First-principles data

formula; symmetry; functional; unit cell volume (16 atoms) [Å³]
triclinic Cu₂AlBS₄; P1; HSE06 hybrid DFT; 261.2